First-principles data

At the r2SCAN meta-GGA level, tetragonal ZnMnGa4S8 (P-4) shows a second-order elastic constant C16 of 1.7 GPa. At the r²SCAN+rVV10 level, monoclinic Ba6Sb2AsN (P21/c) shows a second-order elastic constant C44 of 17.7 GPa, a second-order elastic constant C55 of 15.2 GPa, a second-order elastic constant C66 of 15.7 GPa, a second-order elastic constant C15 of 1.3 GPa, a second-order elastic constant C25 of 2.2 GPa and a second-order elastic constant C35 of -4.1 GPa. According to r2SCAN meta-GGA, tetragonal La2YSn (P4/mmm) has a second-order elastic constant C11 of 75.8 GPa, a second-order elastic constant C12 of 23.5 GPa, a second-order elastic constant C13 of 36.0 GPa, a second-order elastic constant C33 of 78.6 GPa, a second-order elastic constant C44 of 39.4 GPa and a second-order elastic constant C66 of 24.6 GPa. According to r2SCAN meta-GGA, monoclinic Ag2Mn2GeS6 (C2/m) has a second-order elastic constant C11 of 80.6 GPa, a second-order elastic constant C12 of 38.5 GPa, a second-order elastic constant C13 of 28.7 GPa, a second-order elastic constant C22 of 124 GPa, a second-order elastic constant C23 of 24.9 GPa and a second-order elastic constant C33 of 89.6 GPa. At the r2SCAN meta-GGA level, monoclinic Bi4V2O11 (P21/c) shows a second-order elastic constant C46 of 1.4 GPa. According to r2SCAN meta-GGA, monoclinic AuAsF6 (C2/c) (remark: elastically unstable) has a second-order elastic constant C46 of 1.1 GPa. At the r²SCAN+rVV10 level, orthorhombic La2GeP (Cmcm) shows a second-order elastic constant C44 of 25.6 GPa, a second-order elastic constant C55 of 76.6 GPa and a second-order elastic constant C66 of 34.2 GPa. According to r2SCAN meta-GGA, monoclinic Y2W3Si4 (P21/c) has a second-order elastic constant C44 of 106 GPa, a second-order elastic constant C55 of 107 GPa, a second-order elastic constant C66 of 130 GPa, a second-order elastic constant C15 of 0.6 GPa, a second-order elastic constant C25 of -12.6 GPa and a second-order elastic constant C35 of 14.1 GPa. At the r²SCAN+rVV10 level, As2S3 (Pnma) shows a second-order elastic constant C44 of 27.2 GPa, a second-order elastic constant C55 of 13.9 GPa and a second-order elastic constant C66 of 3.8 GPa. According to r2SCAN meta-GGA, orthorhombic YRh5As2 (Immm) has a second-order elastic constant C44 of 52.9 GPa, a second-order elastic constant C55 of 117 GPa and a second-order elastic constant C66 of 78.5 GPa. At the r2SCAN meta-GGA level, Ag5Zn2Al2 (P-1) shows a second-order elastic constant C44 of 41.1 GPa, a second-order elastic constant C55 of 25.5 GPa, a second-order elastic constant C66 of 28.8 GPa, a second-order elastic constant C14 of 6.9 GPa and a second-order elastic constant C16 of -11.2 GPa. According to r2SCAN meta-GGA, Sc2HfRu3 (P-3m1) has a second-order elastic constant C11 of 268 GPa, a second-order elastic constant C12 of 116 GPa, a second-order elastic constant C13 of 132 GPa, a second-order elastic constant C33 of 252 GPa, a second-order elastic constant C44 of 90.2 GPa and a second-order elastic constant C14 of -23.0 GPa. According to r²SCAN+U, monoclinic Sr3CuMnO6 (C2/c) has a second-order elastic constant C46 of -8.4 GPa. According to r2SCAN meta-GGA, Fe5Al (C2/m) has a second-order elastic constant C44 of 115 GPa, a second-order elastic constant C55 of 112 GPa, a second-order elastic constant C66 of 50.1 GPa, a second-order elastic constant C15 of 24.7 GPa, a second-order elastic constant C25 of 27.1 GPa and a second-order elastic constant C35 of -44.9 GPa. According to r2SCAN meta-GGA, orthorhombic TiNiIrPt (Pmmm) has a second-order elastic constant C11 of 381 GPa, a second-order elastic constant C12 of 203 GPa, a second-order elastic constant C13 of 180 GPa, a second-order elastic constant C22 of 396 GPa, a second-order elastic constant C23 of 187 GPa and a second-order elastic constant C33 of 398 GPa. According to r2SCAN meta-GGA, C15 LaPt2 (Fd-3m) has a second-order elastic constant C11 of 223 GPa, a second-order elastic constant C12 of 123 GPa and a second-order elastic constant C44 of 75.2 GPa.